Calculated properties

Q: What does PBE give for C₃Hf₄N in R3̄m, No. 166?
A: The unit-cell volume (hexagonal axes, Z = 3) is 292.0 Å³.

Q: What does PET-MAD-S 1.6 (machine-learned potential) give for Ag₅AuCa₂Ga₄ in Immm, No. 71?
A: The unit-cell volume is 465.1 Å³ and the number of atoms in the cell is 24.

Q: What does r2SCAN give for Be₂Hf in Fd3̄m, No. 227?
A: The unit-cell volume is 309.1 Å³ and the number of formula units Z is 8.

Q: What does PBE+D3(BJ) give for SSe₇W₄ in Pm, No. 6?
A: The unit-cell volume (12 atoms) is 234.9 Å³.

Task: estimate the HSEsol result for Ag₂BrCl₅Pb₂ in Cm, No. 8.
Answer: unit-cell volume 642.3 Å³ and number of atoms in the cell 20

Task: estimate the r2SCAN result for La3SbN2 in Pmmn.
Answer: unit-cell volume 295.3 Å³ and number of atoms in the cell 12

Task: estimate the r2SCAN result for Nb₂NiV in Ama2, No. 40.
Answer: unit-cell volume 240.8 Å³ and number of formula units Z 4

Q: What does PBEsol give for NaCl-type CaTe?
A: The unit-cell volume (Z = 4) is 250.0 Å³ and the volume per atom is 31.25 Å³.

Q: What does PBEsol give for Ga₂SSe in P2/m, No. 10?
A: The unit-cell volume (8 atoms) is 169.6 Å³.

Task: estimate the PBEsol result for Co₂RbSe₂ in I4/mmm, No. 139.
Answer: unit-cell volume (10 atoms) 197.8 Å³ and volume per atom 19.78 Å³

Task: estimate the r2SCAN result for SrMgC4 in P42/nnm.
Answer: unit-cell volume 254.5 Å³, number of atoms in the cell 12 and volume per atom 21.21 Å³

Q: What does MACE-MPA-0 (machine-learned potential) give for AsScTi₂ in Cmcm, No. 63?
A: The unit-cell volume (Z = 4) is 284.8 Å³.